Formula, Space group, Method, Remark, Result
Cs2ZnO2, Ibam, r2SCAN+rVV10, -, net moment 0.00 μB/formula unit
LiSmSe2, I41/amd, r2SCAN+rVV10, 4f moments left out, net magnetic moment per f.u. 0.00 Bohr magnetons
Mn2Ge, P63/mmc, r2SCAN, -, total spin moment per formula unit 0.00 μB
rhombohedral HgCdTeS, "R3m, #160", HSE06+D3, -, total spin moment per formula unit 0.00 μB
triclinic (C2H6)(CH4)(HCl)2(PBrF2), "P1, #1", r2SCAN+rVV10, -, net magnetic moment 0.00 μB per formula unit
hexagonal Hf5Ge3C, "P6_3/mcm, #193", r2SCAN, -, net moment 0.00 μB/formula unit
epidote (Ca2FeAl2Si3O12(OH)), -, r2SCAN+U, -, net moment per formula unit 0.00 μB
hexagonal Nb2RhGa3, "P6_3/mmc, #194", r2SCAN, -, magnetic moment 0.00 μB per formula unit
C9H12Br2CuN4O3, P-1, r2SCAN+rVV10, -, magnetic moment per formula unit 0.00 μB
cubic YScAl2, "Fm-3m, #225", r2SCAN, -, net magnetic moment 0.00 μB per formula unit
ZrNiH, Cmcm, r2SCAN, -, net magnetic moment 0.00 μB per formula unit
monoclinic Au5Zn, "C2/m, #12", LDA, -, net magnetic moment 0.00 μB per formula unit
orthorhombic Rb2NiSn2O6, "C222_1, #20", PBE+U, another spin order may be lower, total spin moment 2.00 μB/formula unit
orthorhombic Mn3V2O8, -, r2SCAN, -, magnetic moment per formula unit 4.99 μB
tetragonal BaV2As2, "I4/mmm, #139", r2SCAN, -, total spin moment 0.00 μB/formula unit
monoclinic Sr2ZnAsN, "P2_1/m, #11", r2SCAN, -, net magnetic moment 0.00 μB per formula unit
monoclinic MnPtTe4, "P2/m, #10", PBEsol, another spin order may be lower, total moment μ_tot 2.35 μB per formula unit
tetragonal Y2MgZr, "P4/mmm, #123", r2SCAN, -, magnetic moment 0.00 μB/formula unit
cubic KLi3TiSe4, "P-43m, #215", r2SCAN+rVV10, -, net magnetic moment per f.u. 0.00 Bohr magnetons
Ba3MgCrO6, C2/c, r2SCAN, another spin order may be lower, net magnetic moment per f.u. 2.00 Bohr magnetons
monoclinic VSnTe4, "P2/m, #10", HSE06, -, magnetic moment 0.00 μB per formula unit
tetragonal CuFeBi, "P4/nmm, #129", PBEsol, another spin order may be lower, magnetic moment 2.40 μB/formula unit
triclinic Na3Fe4O8, "P1, #1", r2SCAN, -, net magnetic moment 1.00 μB per formula unit
InSbSe, Pm, r2SCAN+rVV10, -, magnetic moment 0.00 μB/formula unit
triclinic Tl2(IO3)3, "P-1, #2", r2SCAN+rVV10, -, total spin moment 0.00 μB/formula unit
tetragonal TiV2Ru5B2, "P4/mbm, #127", r2SCAN, -, net magnetic moment per f.u. 0.00 Bohr magnetons
Cu2HfO4, I41/a, r2SCAN+U, the magnetic order is undecided, total moment μ_tot 0.00 μB per formula unit
Pd2AlGe2, P-3m1, r2SCAN, -, total moment μ_tot 0.00 μB per formula unit
Ga2GeSe, I-42d, HSEsol, -, net magnetic moment 0.00 μB per formula unit
KPdRhF6, Imma, r2SCAN, -, magnetic moment 0.00 μB/formula unit
Cd2Ir2O7 pyrochlore, -, r2SCAN+rVV10, the magnetic order is undecided, magnetic moment 0.86 μB/formula unit
monoclinic FePt2Pd2Ni3, "P2/m, #10", AM05, another spin order may be lower, magnetic moment per formula unit 6.4 μB